Calculated properties

| crystal | symmetry | case | theory | remark | result |
|---|---|---|---|---|---|
| tetragonal SiS2 | I-42d | interstitial S | HSE | - | trap level E_t − E_v (0/2+) 0.59 eV; trap depth E_c − E_t (0/2+) 3.61 eV; trap level E_t − E_v (2-/0) 3.58 eV; trap depth E_c − E_t (2-/0) 0.62 eV |
| orthorhombic BaMgO2 | Cmcm, #63 | Cl at the O position, 4c (0, 0.69, 0.25) | r2SCAN with HSE06 band edges | further charges may be stable | trap level E_t − E_v (0/+) 4.66 eV; trap depth E_c − E_t (0/+) 0.03 eV |